Computed values

K6Co2O5 [P42/mnm] was studied in r²SCAN+U, where its total spin moment equals 0.00 μB/formula unit.